First-principles data

compound  symmetry  system  functional  remark  result
C₁₈H₂₆Mo₄N₆O₁₄  P1̄  -  r2SCAN+rVV10  -  occupation n_2p per C atom 2.8; VBM-referenced center of mass of the occupied C 2p partial DOS -3.92 eV; occupation n_2p per O atom 4.7; VBM-referenced center of mass of the occupied O 2p partial DOS -2.63 eV
Pd4Ag3Zn2  C2/m  -  r²SCAN  -  ΔHf -0.25 eV atom⁻¹
dibarium germanate (Ba₂GeO₄)  P2₁/c  O interstitial  r2SCAN with HSE06 band edges  -  zero-phonon transition energy for electron capture by the q = -1 defect 3.14 eV; reorganisation energy λ for electron capture by a centre of charge -1 1.83 eV; mean phonon energy Eph for capture of an electron by the -1 charge state 60 meV; lower bound to the Huang-Rhys S factor for electron capture at a centre in charge state -1 30.7; classical electron capture barrier ΔEb (initial charge -1) 0.23 eV; emission maximum assuming radiative electron capture by a center of charge -1 1.31 eV
ZnZr₅ScSb  Pmm2  -  r2SCAN+rVV10  -  total magnetic moment per atom 0.00 μB per atom
GdTlSe₂  R3̄m  -  r2SCAN+rVV10 and PBEsol  -  static εr 21.9
WOI3  P42/mnm  -  r2SCAN+U+rVV10  -  absolute local spin moment on W including SOC 0.46 μB
Ge(111)/Ni₅Ga₃ interface  -  -  r2SCAN with HSE06 band edges  this method failed its lab check  n-type barrier height 0.66 eV; p-type barrier height -0.01 eV
ScAsS₃  Pnma  -  HSE06 + SOC  -  Seebeck coefficient S of the undoped material at 900 K -565 μV K⁻¹
AuBO₂  C2/c  -  LDA  doubtful: it relaxed to a cell whose proportions differ from the given one's by over 8%  lowest Γ-point phonon frequency excluding acoustic modes (imaginary reported as negative) 81.39 1/cm
indium gallium zinc oxide (InGaZnO₄)  P2/m  complex formed by a Li-for-Zn substitution and a N-for-O substitution, ordered alloy  r²SCAN  Li_Zn–N_O(+4) has rearranged away from the named sites; Li_Zn–N_O(+4) may not be converged  trap level Et − Ev (4+/3+) -0.28 eV
TiTeS  P3̄m1  random substitutional alloy  r2SCAN+rVV10  -  cell volume per atom 24.0 Å3/atom
AlZn₂AgSe₄  I4̄2m  T = 300 K  r²SCAN  -  frequency at which the normalised accumulated lattice thermal conductivity for 100 nm crystallites reaches 50% 54 1/cm; frequency at which the normalised accumulated lattice thermal conductivity for 100 nm crystallites reaches 90% 113 1/cm
InTm₂Na₃Se₆  C2/m  In vacancy  r2SCAN+rVV10 with HSE06 band edges  further charges may be stable  zero-phonon transition energy for electron capture by the q = -2 defect 0.98 eV; reorganisation energy λ for electron capture by a centre of charge -2 0.42 eV; mean phonon energy Eph for capture of an electron by the -2 charge state 19 meV; lower bound to the Huang-Rhys S factor for electron capture at a centre in charge state -2 21.8; classical electron capture barrier ΔEb (initial charge -2) 0.19 eV; emission maximum assuming radiative electron capture by a center of charge -2 0.56 eV
Pb₄SrSe₅(0 1 0) surface  Immm  film thickness 6.1 Å  HSEsol  -  surface electron affinity χ 2.95 eV
barium tungsten oxide-II(0 1 0) surface  -  half a layer of O termination above half a layer of O, O, O, BaW, half a layer of O and O, from the bulk band edges  r²SCAN  -  surface electron affinity χ 2.70 eV
C₈H₁₄F₃PS  P1̄  -  r2SCAN+rVV10 shifted to the HSE06 gap  -  refractive index extrapolated to infinite wavelength 1.66; ion-clamped dielectric constant 2.76; RI at 589 nm 1.68; long-wavelength Δn 0.123; optical birefringence at 589 nm 0.136; constringence 40
Pu₃PdK₄O₁₂  Im3̄m  -  r2SCAN+U  -  potassium electric field gradient (Vzz) 0.052 ×10²¹ V/m²; asymmetry parameter η of the K EFG tensor 0.84; K NQCC (absolute value) 0.076 MHz; highest ν_NQR(K) 0.042 MHz
In₂Nb  P4/mmm  -  r²SCAN  -  bulk modulus B 100 GPa
glassy Al–La–Y–Hf–O (16.1 at.% Al, 11.8 at.% La, 8.3 at.% Y, 3.1 at.% Hf and 60.6 at.% O)  -  -  r2SCAN+rVV10  a learned potential made the glass  mass density 5.24 g/cc
InGa2Se4  P-42m  -  r2SCAN+rVV10  -  first-neighbor distance r(Ga–Se) 2.47 Å; first-neighbor distance r(In–Se) 2.65 Å
BiAgK₂  Cmcm  -  HSE06 + SOC  -  intrinsic Seebeck coefficient along the a axis at 600 K -795 μV K⁻¹; intrinsic Seebeck coefficient along the a axis at 900 K -544 μV K⁻¹; undoped b-axis Seebeck coefficient at 600 K -433 μV K⁻¹; undoped b-axis Seebeck coefficient at 900 K -289 μV K⁻¹; intrinsic Scc(600 K) -666 μV K⁻¹; intrinsic Scc(900 K) -488 μV K⁻¹
Ti2CuSi2  C2/m  -  r²SCAN  -  ε2^inter(0.5 eV) 37; ε2^inter(0.75 eV) 30; ε2^inter(1 eV) 36; ε2^inter(1.25 eV) 29; ε2^inter(1.5 eV) 22; ε2^inter(2 eV) 18
Ni2Fe2Co2Pd  Pm  Pm order with 42% unlike pairs  PBEsol  -  cell volume per atom 11.4 Å3/atom
WMg₂CuO₆  P1  -  r2SCAN+U  -  average QTAIM atomic volume of Cu 10.9 Å³; average QTAIM atomic volume of Mg 4.7 Å³; average QTAIM atomic volume of W 8.7 Å³; average QTAIM atomic volume of O 13.4 Å³
AlCoY₂(1 1 0) surface  P4/mmm  film thickness 4.8 Å  WC  doubtful: it includes the strain energy of another functional's geometry  surface energy σ 1.38 J/m2
C₅H₁₃N₃O₅  P2₁  -  r2SCAN+rVV10  -  conduction-band effective mass along a 4.0 m_e; electron effective mass along [010] 9.7 m_e
CaLaAgSi3  Fmmm  neutral Si interstitial, 24-atom cell, from the pure elements  PBEsol  -  defect formation energy 1.87 eV
Ga₃CuLa₃Ge₂  P6̄2m  -  r²SCAN  -  germanium electric field gradient (Vzz) -14.9 ×10²¹ V/m²; asymmetry parameter η of the Ge EFG tensor 0.00; Ge NQCC (absolute value) 70.7 MHz; highest ν_NQR(Ge) 11.8 MHz
wurtzite-kesterite ZnAg₂SiS₄  -  T = 300 K  r²SCAN  -  lattice contribution to the thermal conductivity 0.59 W/m-K; κ_lat without phonon-isotope scattering 0.60 W/m-K; lattice thermal conductivity κL for 100 nm grains 0.48 W/m-K; lattice heat diffusivity 0.33 mm²/s; constant-volume heat capacity 1.77 MJ/(m³ K); heat-capacity-weighted anharmonic phonon linewidth as a percentage of frequency 4.2
CuNi₃Sc₂  P6₃/mmc  -  r²SCAN  -  occupation n_3d per Sc atom 1.9; centroid of the occupied Sc 3d PDOS (EF = 0) -2.30 eV; occupation n_3d per Ni atom 8.9; centroid of the occupied Ni 3d PDOS (EF = 0) -2.03 eV; occupation n_3d per Cu atom 9.7; centroid of the occupied Cu 3d PDOS (EF = 0) -3.49 eV
HfAl₂O₅  C2/c  -  r2SCAN+D3(BJ)-ATM  -  calculated Eg 4.60 eV
CuIn  P6₃/mmc  at p = 5 GPa  r²SCAN  -  volume strain εV -5.128 %